[r²SCAN] DyCuSi [P63/mmc]: unit cell volume (6 atoms) = 110.4 Å³
[PBE] Ba2SnTiO6 [Pmm2]: unit cell volume (10 atoms) = 140.8 Å³, volume per atom = 14.08 Å³
[r2SCAN+U] Rb2BaNpO5 [Immm]: cell volume = 348.1 Å³, number of atoms in the cell = 18
[r²SCAN] ordered ZrTe0.5S0.5 [P-6m2]: volume of the conventional unit cell (4 atoms) = 83.64 Å³
[r2SCAN+D3(BJ)] TePBr [P3m1]: cell volume V (3 atoms) = 79.72 Å³, volume per atom = 26.57 Å³
[PBE+D3(BJ)] ZnGeN2 [P-6m2]: unit cell volume = 51.68 Å³, number of atoms in the cell = 4
[PET-MAD-S 1.6 (machine-learned potential)] In3Al2As4P [P1]: cell volume = 254.9 Å³, number of formula units Z = 1
[r2SCAN+rVV10] C13H10BrF3N2O2 [P-1]: unit cell volume = 636.1 Å³, number of atoms in the cell = 62
[r²SCAN] Cu2ZnSiS3Se [Cm]: unit-cell volume (Z = 2) = 298.3 Å³, volume per atom = 18.64 Å³
[LDA] Mg2HgIn2Si (magnesium mercury indium silicide) [Pm]: volume of the conventional unit cell = 251.8 Å³, number of formula units Z = 2
[HSE06] Mg6ZrS8 [Fm-3m]: cell volume V (Z = 4) = 1134 Å³
[PET-OMat-S (machine-learned potential)] intermetallic Sc4Au3Cu [P4/mmm]: cell volume V (Z = 1) = 152.7 Å³
[r²SCAN] Gd2MgO4 (gadolinium magnesium oxide) [Pnma]: unit cell volume (Z = 4) = 413.6 Å³
[r²SCAN] BiMg2ScO6 [R3]: volume of the unit cell (hexagonal axes) = 345.6 Å³, number of formula units Z = 3
[r²SCAN] perovskite SrNbO2N: unit cell volume (Z = 4) = 260.0 Å³
[BEEF-vdW] Rb2Ga2SiGe [P-6m2]: unit-cell volume = 188.7 Å³, number of formula units Z = 1
[r²SCAN] GaB2 [P6/mmm]: cell volume V (Z = 1) = 28.08 Å³, volume per atom = 9.360 Å³
[HISS] Al3PAsSb [P3m1]: volume of the unit cell = 285.9 Å³, number of formula units Z = 2, volume per atom = 23.83 Å³
[r²SCAN] AlTiTaO6 (aluminum titanium tantalum oxide) [P321]: conventional cell volume = 274.1 Å³, number of formula units Z = 3
[r2SCAN+rVV10] ScGeSbSe4 [R3m]: unit-cell volume (hexagonal axes) = 525.6 Å³, number of formula units Z = 3, volume per atom = 25.03 Å³
[r2SCAN+U+rVV10] KAgCoCl5 (potassium silver cobalt chloride) [C2/c]: unit-cell volume = 825.6 Å³, number of formula units Z = 4, volume per atom = 25.80 Å³
[r2SCAN+D3(BJ)] MoO2 (molybdenum oxide) [R3m]: conventional cell volume (hexagonal axes) = 101.0 Å³, number of formula units Z = 3, volume per atom = 11.22 Å³
[PBEsol+D3(BJ)] CsHI2 [I4/mcm]: unit-cell volume = 603.4 Å³, number of atoms in the cell = 16, volume per atom = 37.71 Å³
[PET-OMAD-S (machine-learned potential)] Al3InP2As2 [Fmm2]: volume of the conventional unit cell = 728.4 Å³, number of formula units Z = 4